DFT results

Calculations on Sr2ZrGeO6 [Fm-3m] with MACE-MPA-0 (machine-learned potential) yield a unit cell volume of 514.6 Å³ and a number of atoms in the cell of 40.

Calculations on MgCoTe4 [P21/c] with SevenNet-0 (machine-learned potential) yield a unit cell volume (Z = 2) of 297.8 Å³ and a volume per atom of 24.82 Å³.

Calculations on CuNiO2 [P-4m2] with PET-OMat-S (machine-learned potential) yield a unit cell volume (8 atoms) of 86.66 Å³ and a volume per atom of 10.83 Å³.

Calculations on Sc2CSe [R3m] with PET-OMat-S (machine-learned potential) yield a unit cell volume (hexagonal axes, 12 atoms) of 256.0 Å³ and a volume per atom of 21.34 Å³.

With GGA-PBEsol, we obtain for CuAgGe2P2S2 [Pm] a unit cell volume (Z = 1) of 158.4 Å³.

With HSE06 hybrid DFT, we obtain for Hf2NbSn [P4/mmm] a unit cell volume (Z = 1) of 83.20 Å³.

Calculations on Pb2SSe [Fd-3m] with PET-MAD-S 1.6 (machine-learned potential) yield a unit cell volume of 1800 Å³ and a number of formula units Z of 16.

With r2SCAN meta-GGA, we obtain for Tl5PbSi3 [Cmce] a unit cell volume of 3885 Å³ and a number of formula units Z of 16.